{"compound": "film of La₂SiO₅ (010) on YOF (0001)", "method": "r2SCAN+rVV10", "work of separation [J m⁻²]": 0.72, "minimum interfacial distance [Å]": 2.22, "dipole potential step across the interface [eV]": -0.19}
{"compound": "Ba5GeSb2", "space_group": "Pnma", "method": "r2SCAN with spin–orbit coupling", "valence-band spin splitting [meV]": 0.00, "spin-splitting coefficient αVB [eV Å]": 0.00, "spin-splitting energy ΔE (CB) [meV]": 0.00, "linear spin-splitting coefficient of the conduction band [eV Å]": 0.00}
{"compound": "film of Ta₂Si (101) on Ca₃SnO (110)", "method": "r2SCAN+rVV10 with HSE06 band edges", "remark": "this method failed a lab check: a barrier's change between two metals on one substrate", "Schottky barrier height for electrons [eV]": 0.514, "Schottky barrier height for holes [eV]": -0.273}
{"compound": "Ni(111) on Al2O3(100) (β-gallia structure)", "method": "r2SCAN+rVV10 with HSE06 band edges", "Schottky barrier height for electrons [eV]": 2.67, "observed": "Ni on Al2O3: Schottky barrier for electrons = 3.5 eV (approximate, MOCVD film on GaN, reverse bias -1 V, thermal I-V activation energy)"}